DFT results

rutile vanadium dioxide by AM05 → density of states within about 0.4 eV of the Fermi level 0.567 states/eV per atom, spin polarisation near the Fermi level 72.12 %, largest spin moment on one atom 0.993 μB
Hf<sub>8</sub>B<sub>5</sub>C<sub>3</sub> (space group No. 139) by HSE06 hybrid DFT → density of states within about 0.4 eV of the Fermi level 0.332 states/eV per atom
In<sub>4</sub>CuPd (space group No. 123) by DFT-LDA (remark: doubtful) → density of states within about 0.4 eV of the Fermi level 0.347 states/eV per atom
PtPdCo<sub>3</sub>Fe<sub>2</sub> (space group No. 8) by HISS → density of states within about 0.4 eV of the Fermi level 0.278 states/eV per atom, spin polarisation near the Fermi level -19.15 %, largest spin moment on one atom 3.436 μB, energy of mixing from Fe2Co3Pt2 and Fe2Co3Pd2 in the C2/m structure -14.15 meV/atom
PtSnS<sub>3</sub>Te (space group No. 156), bromine replacing sulfur (Br<sub>S</sub>) (site 2 of 3), 1 out of 12 by rev-vdW-DF2 → density of states within about 0.4 eV of the Fermi level 0.434 states/eV per atom
Sn<sub>2</sub>Re<sub>2</sub>S<sub>7</sub>Se (space group No. 156) by optB86b-vdW → density of states within about 0.4 eV of the Fermi level 0.502 states/eV per atom, spin polarisation near the Fermi level 22.48 %, largest spin moment on one atom 0.824 μB
Al<sub>2</sub>Pt<sub>7</sub>CaSr<sub>2</sub> (space group No. 12) by r2SCAN meta-GGA → density of states within about 0.4 eV of the Fermi level 0.379 states/eV per atom
Cu<sub>7</sub>SrO<sub>12</sub> (space group No. 204), fluorine replacing oxygen (F<sub>O</sub>), 1 out of 24 by DFT (PBEsol) → density of states within about 0.4 eV of the Fermi level 0.537 states/eV per atom
NiHf<sub>6</sub>Te<sub>2</sub> (space group No. 157) by HSEsol → density of states within about 0.4 eV of the Fermi level 0.455 states/eV per atom
Mo<sub>3</sub>TaS<sub>7</sub>Se (space group No. 156) by rVV10 → density of states within about 0.4 eV of the Fermi level 0.203 states/eV per atom
BiSnAg (space group No. 216) by MGGAC → density of states within about 0.4 eV of the Fermi level 0.353 states/eV per atom
InSrB<sub>2</sub>O<sub>6</sub> (space group No. 148), germanium replacing boron (Ge<sub>B</sub>), 1 out of 8 by DFT (PBEsol) → density of states within about 0.4 eV of the Fermi level 0.447 states/eV per atom
In<sub>4</sub>AuAg (space group No. 164), 4:4 superlattice by r²SCAN+SOC → density of states within about 0.4 eV of the Fermi level 0.324 states/eV per atom
CoSb<sub>3</sub>Se<sub>3</sub>S<sub>5</sub> (space group No. 8) by r²SCAN-L → density of states within about 0.4 eV of the Fermi level 0.416 states/eV per atom
Al<sub>4</sub>Cu<sub>3</sub>AgLa<sub>2</sub> (space group No. 115), neutral copper-on-aluminum antisite (Cu<sub>Al</sub>) (site 3 of 3), 30-site supercell by WC → density of states within about 0.4 eV of the Fermi level 0.647 states/eV per atom
Ag<sub>6</sub>Mg<sub>4</sub>SrBa (space group No. 191), (10-10) biaxial strain, ε = +3% by OFR2 → density of states within about 0.4 eV of the Fermi level 0.471 states/eV per atom